formula, space group, case, method, "mean lattice thermal conductivity at 300 K by the Boltzmann equation in r2SCAN, with one element's mass changed [W/(m K)]", "lattice thermal conductivity in its best direction at 300 K by the Boltzmann equation in r2SCAN, with one element's mass changed [W/(m K)]", "lattice thermal conductivity in its worst direction at 300 K by the Boltzmann equation in r2SCAN, with one element's mass changed [W/(m K)]", "ratio of the best direction's lattice thermal conductivity to the worst's at 300 K by the Boltzmann equation in r2SCAN, with one element's mass changed", "mean lattice thermal conductivity with one isotope of each element at 300 K by the Boltzmann equation in r2SCAN, with one element's mass changed [W/(m K)]", "mean width of the phonons, as a share of their frequency, at 300 K by the Boltzmann equation in r2SCAN, with one element's mass changed [%]"
W2Si3As3SeS3, P-6, "temperature: 300, mass of: W, mass: 96.0", "Boltzmann equation in r²SCAN+D4, with W's mass set to 96", 57.93, 86.17, 1.43, 60.24, 59.48, 0.22
Ta2Ni3S8, Pbam, "temperature: 300, mass of: S, mass: 79.0", "Boltzmann equation in r²SCAN, with S's mass set to 79", 11.12, 25.58, 3.40, 7.52, 11.31, 0.64
Ti2SnO6, P-31m, "temperature: 300, mass of: Ti, mass: 5.0", "Boltzmann equation in r²SCAN, with Ti's mass set to 5", 11.41, 11.60, 11.32, 1.03, 11.57, 4.78